Computed values

[Boltzmann equation in r2SCAN] cubic Cs₄B₆Sb₁₁ (space group No. 196), temperature: 300: mean width of the phonons, as a share of their frequency, in r2SCAN at 300 K = 3.4 %